First-principles data

We ran hybrid DFT (HSE06) on CdC10N2H8Br2 in Cmmm and found that its computed minimum direct band gap is 3.48 eV and its computed fundamental gap including spin–orbit effects is 3.00 eV.
When F8MgNa6 in Fm-3m is calculated with DFT (r2SCAN), the computed minimum direct band gap is 7.39 eV.
We ran hybrid DFT (HSE06) on Na2MnGe2S6 in Cc and found that its computed minimum direct band gap is 3.20 eV.
We ran r2SCAN+U on Sr2CoSbO6 in P21/c and found that its computed minimum direct band gap is 1.63 eV and its computed fundamental gap including spin–orbit effects is 1.58 eV.